First-principles data

Compound; Space group; System; Functional; Ir isomer shift relative to Ir metal [mm/s]
orthorhombic K3SnIrCl8; Pmn21, orthorhombic; 193Ir nuclear gamma resonance (NGR) spectrum; r²SCAN+rVV10; -1.70
orthorhombic MoRh4Ir; Cmmm, orthorhombic; 193Ir nuclear gamma resonance (NGR) spectrum; r2SCAN meta-GGA; 1.11
rhombohedral La4Ir2Te; R-3m, rhombohedral; 193Ir nuclear gamma resonance (NGR) spectrum; r²SCAN+rVV10; 3.67
ZrRhIrSn; I-4m2; 193Ir Mössbauer spectrum; r2SCAN meta-GGA; -0.24